When n-type carriers in AlInZnTe3Se [P1, #1] is calculated with r2SCAN + spin-orbit coupling, the maximum power factor per unit relaxation time (PF/τ) at 300 K is 7.3 ×10¹⁰ W/(m K² s), the maximum power factor per unit relaxation time (PF/τ) at 600 K is 22 ×10¹⁰ W/(m K² s) and the maximum power factor per unit relaxation time (PF/τ) at 900 K is 38 ×10¹⁰ W/(m K² s).
We ran HSE06 + spin-orbit coupling on n-type carriers in zinc tin oxide Zn2Sn3O8 [C2/m, #12] and found that its maximum power factor per unit relaxation time (PF/τ) at 300 K is 2.1 ×10¹⁰ W/(m K² s), its maximum power factor per unit relaxation time (PF/τ) at 600 K is 5.9 ×10¹⁰ W/(m K² s) and its maximum power factor per unit relaxation time (PF/τ) at 900 K is 11 ×10¹⁰ W/(m K² s).
We ran r2SCAN + spin-orbit coupling on hole carriers in silver aluminium selenide [P-4m2, #115] and found that its maximum power factor per unit relaxation time (PF/τ) at 300 K is 26 ×10¹⁰ W/(m K² s), its maximum power factor per unit relaxation time (PF/τ) at 600 K is 57 ×10¹⁰ W/(m K² s) and its maximum power factor per unit relaxation time (PF/τ) at 900 K is 74 ×10¹⁰ W/(m K² s).
When hole carriers in magnesium gallium tin arsenide MgGa2SnAs4 [I-42m, #121] is calculated with HSE06 + spin-orbit coupling, the maximum PF/τ at 300 K with a Seebeck coefficient of at least 100 μV/K in magnitude is 6.4 ×10¹⁰ W/(m K² s) and the maximum PF/τ at 600 K with a Seebeck coefficient of at least 100 μV/K in magnitude is 27 ×10¹⁰ W/(m K² s).
When n-type carriers in sodium cadmium antimonide NaCdSb [Pnma, #62] is calculated with r2SCAN + spin-orbit coupling (remark: The undoped crystal's own electrons and holes change the coefficient by 10 μV/K or more up to 10¹⁹ per cm³ at 600 K and up to 10¹⁹ at 900 K, and the second set's often at heavier doping and lower temperature too. Those values hang on the gap, and on giving electrons and holes the same relaxation time. r2SCAN usually makes a gap too narrow. HSE06 gives these bands a gap of 0.43 eV), the maximum PF/τ at 300 K with a Seebeck coefficient of at least 100 μV/K in magnitude is 5.5 ×10¹⁰ W/(m K² s), the maximum PF/τ at 600 K with a Seebeck coefficient of at least 100 μV/K in magnitude is 17 ×10¹⁰ W/(m K² s) and the maximum PF/τ at 900 K with a Seebeck coefficient of at least 100 μV/K in magnitude is 52 ×10¹⁰ W/(m K² s).
When n-type carriers in ZrSi2O6 [C2/c, #15] is calculated with HSE06 + spin-orbit coupling (remark: The electrons are so heavy that they may hop rather than move in bands, which the calculation assumes), the maximum power factor per unit relaxation time (PF/τ) at 300 K is 12 ×10¹⁰ W/(m K² s), the maximum power factor per unit relaxation time (PF/τ) at 600 K is 12 ×10¹⁰ W/(m K² s) and the maximum power factor per unit relaxation time (PF/τ) at 900 K is 12 ×10¹⁰ W/(m K² s).
When holes in Ag3VSeS3 [R3m] is calculated with r2SCAN + spin-orbit coupling (remark: The undoped crystal's own electrons and holes change the coefficient by 10 μV/K or more up to 10¹⁸ per cm³ at 600 K and up to 10¹⁹ at 900 K, and the second set's often at heavier doping and lower temperature too. Those values hang on the gap, and on giving electrons and holes the same relaxation time. r2SCAN usually makes a gap too narrow. HSE06 gives these bands a gap of 1.67 eV), the maximum PF/τ at 300 K with a Seebeck coefficient of at least 100 μV/K in magnitude is 16 ×10¹⁰ W/(m K² s).
When electrons in Cu2HgSnTe3S [Cm] is calculated with HSE06 + spin-orbit coupling, the maximum PF/τ at 300 K with a Seebeck coefficient of at least 100 μV/K in magnitude is 2.2 ×10¹⁰ W/(m K² s), the maximum PF/τ at 600 K with a Seebeck coefficient of at least 100 μV/K in magnitude is 7.2 ×10¹⁰ W/(m K² s) and the maximum PF/τ at 900 K with a Seebeck coefficient of at least 100 μV/K in magnitude is 15 ×10¹⁰ W/(m K² s).
When n-type carriers in silver copper aluminum oxide AgCuAl2O4 [P-6m2, #187] is calculated with r2SCAN + spin-orbit coupling (remark: The undoped crystal's own electrons and holes change the coefficient by 10 μV/K or more up to 10¹⁸ per cm³ at 900 K, and the second set's often at heavier doping and lower temperature too. Those values hang on the gap, and on giving electrons and holes the same relaxation time. r2SCAN usually makes a gap too narrow. HSE06 gives these bands a gap of 2.34 eV), the maximum power factor per unit relaxation time (PF/τ) at 300 K is 4.4 ×10¹⁰ W/(m K² s), the maximum power factor per unit relaxation time (PF/τ) at 600 K is 10 ×10¹⁰ W/(m K² s) and the maximum power factor per unit relaxation time (PF/τ) at 900 K is 14 ×10¹⁰ W/(m K² s).
When electrons in Cu2BeSiS4 [I-42m] is calculated with r2SCAN + spin-orbit coupling, the maximum PF/τ at 300 K with a Seebeck coefficient of at least 100 μV/K in magnitude is 14 ×10¹⁰ W/(m K² s).
When holes in CaGeSe2 [Pm] is calculated with HSE06 + spin-orbit coupling, the maximum power factor per unit relaxation time (PF/τ) at 300 K is 7.8 ×10¹⁰ W/(m K² s), the maximum power factor per unit relaxation time (PF/τ) at 600 K is 26 ×10¹⁰ W/(m K² s) and the maximum power factor per unit relaxation time (PF/τ) at 900 K is 53 ×10¹⁰ W/(m K² s).
We ran HSE06 + spin-orbit coupling on hole carriers in scandium gallium oxide ScGaO3 [P63/mmc, #194] and found that its maximum power factor per unit relaxation time (PF/τ) at 300 K is 12 ×10¹⁰ W/(m K² s), its maximum power factor per unit relaxation time (PF/τ) at 600 K is 48 ×10¹⁰ W/(m K² s) and its maximum power factor per unit relaxation time (PF/τ) at 900 K is 71 ×10¹⁰ W/(m K² s).
We ran HSE06 + spin-orbit coupling on hole carriers in Sr2SeS [R-3m, #166] and found that its maximum power factor per unit relaxation time (PF/τ) at 300 K is 5.8 ×10¹⁰ W/(m K² s), its maximum power factor per unit relaxation time (PF/τ) at 600 K is 18 ×10¹⁰ W/(m K² s) and its maximum power factor per unit relaxation time (PF/τ) at 900 K is 35 ×10¹⁰ W/(m K² s).
When n-type carriers in barium palladium hydride Ba2PdH4 [Pnma, #62] is calculated with HSE06 + spin-orbit coupling, the maximum power factor per unit relaxation time (PF/τ) at 300 K is 13 ×10¹⁰ W/(m K² s), the maximum power factor per unit relaxation time (PF/τ) at 600 K is 38 ×10¹⁰ W/(m K² s) and the maximum power factor per unit relaxation time (PF/τ) at 900 K is 55 ×10¹⁰ W/(m K² s).
We ran HSE06 + spin-orbit coupling on electrons in PbAl2S4 [Cccm] and found that its maximum power factor per unit relaxation time (PF/τ) at 300 K is 6.2 ×10¹⁰ W/(m K² s), its maximum power factor per unit relaxation time (PF/τ) at 600 K is 13 ×10¹⁰ W/(m K² s) and its maximum power factor per unit relaxation time (PF/τ) at 900 K is 20 ×10¹⁰ W/(m K² s).
We ran r2SCAN + spin-orbit coupling on hole carriers in zinc tin phosphide [P-4m2, #115] (remark: The undoped crystal's own electrons and holes change the coefficient by 10 μV/K or more up to 10¹⁸ per cm³ at 900 K, and the second set's often at heavier doping and lower temperature too. Those values hang on the gap, and on giving electrons and holes the same relaxation time. r2SCAN usually makes a gap too narrow. HSE06 gives these bands a gap of 1.27 eV) and found that its maximum power factor per unit relaxation time (PF/τ) at 300 K is 14 ×10¹⁰ W/(m K² s), its maximum power factor per unit relaxation time (PF/τ) at 600 K is 42 ×10¹⁰ W/(m K² s) and its maximum power factor per unit relaxation time (PF/τ) at 900 K is 77 ×10¹⁰ W/(m K² s).